{"compound": "VMo", "space_group": "No. 123", "system": "3/3 SL", "method": "PET-OMAD-S (machine-learned potential)", "Hill shear modulus [GPa]": 54.75, "E_VRH [GPa]": 151.3, "νH": 0.382, "polycrystalline longitudinal sound velocity [km s⁻¹]": 5.760, "vt (polycrystal) [km s⁻¹]": 2.520, "Debye temperature from elastic constants [K]": 350.3}
{"compound": "PtPd₂In", "space_group": "No. 123", "method": "PET-MAD-S 1.6 (machine-learned potential)", "Hill shear modulus [GPa]": 50.68, "E_VRH [GPa]": 136.1, "stiffness matrix element C11 [GPa]": 186.7, "stiffness matrix element C12 [GPa]": 137.2, "stiffness matrix element C13 [GPa]": 112.9, "stiffness matrix element C33 [GPa]": 200.5}
{"compound": "TiSi2C3", "space_group": "P3m1", "method": "PBEsol", "Hill shear modulus [GPa]": 73.37, "E_VRH [GPa]": 196.2, "stiffness matrix element C11 [GPa]": 387.8, "stiffness matrix element C12 [GPa]": 114.3, "stiffness matrix element C13 [GPa]": 98.98}
{"compound": "InBNP", "space_group": "No. 26", "method": "MACE-MPA-0 (machine-learned potential)", "Hill shear modulus [GPa]": 25.73, "E_VRH [GPa]": 70.41, "νH": 0.368, "polycrystalline longitudinal sound velocity [km s⁻¹]": 5.013, "vt (polycrystal) [km s⁻¹]": 2.292, "Debye temperature from elastic constants [K]": 315.7}
{"compound": "ordered PbHf₀.₅Ti₀.₅O₃", "space_group": "No. 146", "method": "MACE-MPA-0 (machine-learned potential)", "remark": "doubtful: it relaxed to a cell whose proportions differ from the given one's by over 8%", "Hill shear modulus [GPa]": 13.85, "E_VRH [GPa]": 35.00, "stiffness matrix element C11 [GPa]": 127.7, "stiffness matrix element C12 [GPa]": 42.91, "stiffness matrix element C13 [GPa]": 2.65, "stiffness matrix element C33 [GPa]": 9.67}
{"compound": "Cu₃FeS₄", "space_group": "No. 215", "method": "PBEsol", "Hill shear modulus [GPa]": 22.51, "E_VRH [GPa]": 57.91, "stiffness matrix element C11 [GPa]": 85.60, "stiffness matrix element C12 [GPa]": 24.88, "stiffness matrix element C44 [GPa]": 18.40, "maximum phonon frequency at Γ (simulation cell) [cm^-1]": 350.4}
{"compound": "MgCdZnS₃", "space_group": "No. 160", "method": "PET-OMAD-S (machine-learned potential)", "Hill shear modulus [GPa]": 20.16, "E_VRH [GPa]": 54.56, "stiffness matrix element C11 [GPa]": 88.35, "stiffness matrix element C12 [GPa]": 48.20, "stiffness matrix element C13 [GPa]": 44.86, "stiffness matrix element C33 [GPa]": 107.7}
{"compound": "Cs₂CuAuI₆", "space_group": "No. 139", "method": "PET-OMAD-S (machine-learned potential)", "Hill shear modulus [GPa]": 6.39, "E_VRH [GPa]": 16.37, "stiffness matrix element C11 [GPa]": 24.33, "stiffness matrix element C12 [GPa]": 12.05, "stiffness matrix element C13 [GPa]": 3.21, "stiffness matrix element C33 [GPa]": 26.79}
{"compound": "MoMnCu6", "space_group": "P-6m2", "method": "MACE-MPA-0 (machine-learned potential)", "remark": "not the ground state", "Hill shear modulus [GPa]": 42.45, "E_VRH [GPa]": 115.8, "stiffness matrix element C11 [GPa]": 192.8, "stiffness matrix element C12 [GPa]": 132.2, "stiffness matrix element C13 [GPa]": 93.55, "stiffness matrix element C33 [GPa]": 255.4}
{"compound": "MgScIrRh", "space_group": "F-43m", "method": "PET-OMAD-S (machine-learned potential)", "Hill shear modulus [GPa]": 69.49, "E_VRH [GPa]": 179.9, "stiffness matrix element C11 [GPa]": 224.2, "stiffness matrix element C12 [GPa]": 106.6, "stiffness matrix element C44 [GPa]": 77.70, "νH": 0.294}
{"compound": "CaAl2C2", "space_group": "P-3m1", "method": "MACE-MPA-0 (machine-learned potential)", "Hill shear modulus [GPa]": 83.05, "E_VRH [GPa]": 203.5, "stiffness matrix element C11 [GPa]": 270.3, "stiffness matrix element C12 [GPa]": 87.56, "stiffness matrix element C13 [GPa]": 49.41, "stiffness matrix element C33 [GPa]": 213.7}